Simulation summary

Task: estimate the DFT-r2SCAN result for NaAl5P4Te2 (I-4m2).
Answer: cell volume V (Z = 2) 563.8 Å³

Task: estimate the PET-MAD-S 1.6 (machine-learned potential) result for monoclinic TiZrN2 (C2/m).
Answer: cell volume V 261.3 Å³ and number of atoms in the cell 24

Q: What does DFT-PBE give for orthorhombic Cu2Y (Imma)?
A: The cell volume V is 216.7 Å³, the number of formula units Z is 4 and the volume per atom is 18.06 Å³.

Q: What does mBEEF give for C40 TaGe2 (P6422)?
A: The cell volume V (Z = 3) is 139.9 Å³.

Task: estimate the DFT-HSE06 result for Hg2MnTeO6 (R-3).
Answer: cell volume V (hexagonal axes) 373.5 Å³ and number of atoms in the cell 30

Task: estimate the DFT-PBEsol result for tetragonal Zn4Cu2La (I4/mmm).
Answer: cell volume V 220.1 Å³ and number of formula units Z 2

Task: estimate the BLYP result for Heusler FeRu2Si.
Answer: cell volume V (Z = 4) 216.4 Å³

Q: What does DFT-r2SCAN give for tetragonal VMnZn3N4 (P-421m)?
A: The cell volume V (Z = 8) is 849.6 Å³ and the volume per atom is 11.80 Å³.

Q: What does HSE06+D3 give for SOF2 (P21)?
A: The cell volume V (Z = 2) is 135.4 Å³.

Task: estimate the DFT-r2SCAN result for ZrRhPt (P63/mmc).
Answer: cell volume V (Z = 2) 99.12 Å³ and volume per atom 16.52 Å³

Task: estimate the DFT-r2SCAN result for monoclinic NaAsSe2 (C2/c).
Answer: cell volume V (Z = 4) 411.0 Å³

Task: estimate the DFT-HSE06 result for orthorhombic ScCuBe2Te4 (Aem2).
Answer: cell volume V 844.1 Å³ and number of atoms in the cell 32

Q: What does DFT-PBEsol give for rhombohedral RhCo3Ru (R3m)?
A: The cell volume V (hexagonal axes) is 177.2 Å³ and the number of atoms in the cell is 15.

Task: estimate the DFT-r2SCAN result for tetragonal SnSi2 (I-4m2).
Answer: cell volume V 295.4 Å³ and number of atoms in the cell 12

Task: estimate the r2SCAN+rVV10 result for tetragonal ZrSiTe (P4/nmm).
Answer: cell volume V (Z = 2) 134.2 Å³ and volume per atom 22.36 Å³

Task: estimate the DFT-r2SCAN result for monoclinic AlIn2PAs2 (Cm).
Answer: cell volume V (Z = 2) 306.4 Å³

Q: What does DFT-PBEsol give for β-Lu2Si2O7?
A: The cell volume V (22 atoms) is 275.1 Å³.

Task: estimate the r2SCAN+rVV10 result for 2H-TaTe2 (P63/mmc).
Answer: cell volume V (Z = 2) 165.8 Å³ and volume per atom 27.63 Å³

Q: What does r2SCAN+D3(BJ) give for monoclinic TiZrAs2O (C2/m)?
A: The cell volume V is 362.3 Å³ and the number of atoms in the cell is 20.

Q: What does DFT-r2SCAN give for rhombohedral CsIO3 (R3m)?
A: The cell volume V (hexagonal axes) is 309.4 Å³, the number of formula units Z is 3 and the volume per atom is 20.63 Å³.

Q: What does DFT-r2SCAN give for MnF2 (Fm-3m)?
A: The cell volume V is 137.2 Å³ and the number of atoms in the cell is 12.

Task: estimate the CHGNet 0.3.0 (machine-learned potential) result for L12 Rh3Nb.
Answer: cell volume V (4 atoms) 59.72 Å³

Q: What does DFT-r2SCAN give for tetragonal HgBaAsH (P4/nmm)?
A: The cell volume V (8 atoms) is 184.9 Å³.

Q: What does DFT-PBE give for Cu2ClI (Pmc21)?
A: The cell volume V is 193.4 Å³ and the number of atoms in the cell is 8.

Task: estimate the DFT-PBE result for tetragonal AlYLa2O6 (P4/mmm).
Answer: cell volume V (10 atoms) 136.7 Å³ and volume per atom 13.67 Å³

Q: What does DFT-HSE06 give for LaCoAgSi2 (F222)?
A: The cell volume V is 369.0 Å³ and the number of formula units Z is 4.

Q: What does DFT-PBE give for rhombohedral Ga2InScO6 (R3)?
A: The cell volume V (hexagonal axes, 30 atoms) is 338.3 Å³.

Q: What does DFT-HSE06 give for tetragonal Zn2GeTe4 (I-42m)?
A: The cell volume V (14 atoms) is 438.9 Å³.

Task: estimate the r2SCAN+rVV10 result for Fr4KP4 (Cm).
Answer: cell volume V 660.1 Å³ and number of formula units Z 2

Q: What does r2SCAN+D3(BJ) give for rhombohedral Nb3TaLi2Na2O12 (R3)?
A: The cell volume V (hexagonal axes) is 673.9 Å³ and the number of atoms in the cell is 60.

Q: What does DFT-r2SCAN give for trigonal Co4Fe3Ge2 (P-3m1)?
A: The cell volume V is 207.7 Å³ and the number of atoms in the cell is 18.

Q: What does DFT-r2SCAN give for trigonal AlAuSi2 (P3m1)?
A: The cell volume V is 1551 Å³ and the number of formula units Z is 20.